ensemble Monte Carlo (on r²SCAN's valleys corrected by HSE06) predicts that Zn₃BeSe₄ (space group No. 215) has a (v_peak − vd(2E_peak))/v_peak for electrons of 34 %, an electron vd,max of 1.81 10⁷ cm/s, a field required for 90% of maximum electron velocity of 32 kV/cm, a longitudinal electron mobility (∥ E, Monte Carlo) of 670 cm2/V·s, a threshold field Eth for peak electron velocity of 42 kV/cm and a mean electron energy ⟨E⟩ (F = 100 kV/cm) of 0.789 eV.